{"compound": "CsRbTiO3", "space_group": "No. 15", "method": "r²SCAN", "energy above the ground-state hull [meV atom⁻¹]": 43, "cohesive energy of the solid [eV/atom]": 5.02, "volumetric mass density [g/cm³]": 4.50}